DFT results

DFT (r2SCAN) gives rocksalt TaC a states at the Fermi level of 0.30 per eV per atom. DFT (r2SCAN) predicts that intermetallic Zr7Co3 (space group P63mc, hexagonal) has a states at the Fermi level of 0.87 per eV per atom. DFT (r2SCAN) predicts that BaAg8As4 (space group I4/m) has a states at the Fermi level of 0.30 per eV per atom. r²SCAN+U predicts that Tl2FeF6 (thallium iron fluoride) (space group P-1, triclinic) has a states at the Fermi level of 0.16 per eV per atom. DFT (r2SCAN) predicts that BaAg6Ge2 (barium silver germanide) (space group P4/mmm, tetragonal) has a states at the Fermi level of 0.30 per eV per atom. DFT (r2SCAN) gives intermetallic TaNbRhIr (space group I-4m2, tetragonal) a states at the Fermi level of 0.68 per eV per atom. DFT (r2SCAN) gives intermetallic La2MnGa10 (space group I4/mmm, tetragonal) a states at the Fermi level of 0.28 per eV per atom. DFT (r2SCAN) gives UPt3 (space group P63/mmc) a states at the Fermi level of 1.11 per eV per atom. DFT (r2SCAN) predicts that Sr3Tl2Pb (space group Cmmm) has a states at the Fermi level of 0.51 per eV per atom. DFT (r2SCAN) gives intermetallic Zr4TaZn5 (space group P4/mmm, tetragonal) a states at the Fermi level of 0.26 per eV per atom. DFT (r2SCAN) predicts that La5Sn3N (lanthanum tin nitride) (space group C2/m, monoclinic) has a states at the Fermi level of 0.27 per eV per atom. DFT (r2SCAN) predicts that intermetallic Sr3Ni4Ga2 (space group C2/m, monoclinic) has a states at the Fermi level of 0.56 per eV per atom.